DFT results

r²SCAN gives SrCuN (P42/mmc) a cell volume V (Z = 2) of 103.9 Å³.
optB88-vdW predicts that GaSe (Cm) has a unit cell volume of 202.9 Å³ and a number of formula units Z of 4.
PBEsol predicts that VRh (#10) has a unit-cell volume of 79.70 Å³ and a number of atoms in the cell of 6.
PBEsol predicts that BaSr3Cd4Bi4S2 (Amm2) has a volume of the unit cell (28 atoms) of 871.5 Å³.
r²SCAN gives L12 ScPd₃ (#221) a volume of the unit cell (Z = 1) of 62.76 Å³.
PBEsol0 gives Pb₃Sn₂ZnS₆ (#12) a cell volume V of 566.4 Å³ and a number of formula units Z of 2.
SevenNet-0 (machine-learned potential) gives spinel ZnIn₂O₄ a cell volume V of 742.1 Å³ and a number of atoms in the cell of 56.
EAM (force field) predicts that dhcp Pd (#194) has a unit cell volume of 58.82 Å³, a number of atoms in the cell of 4 and a volume per atom of 14.71 Å³.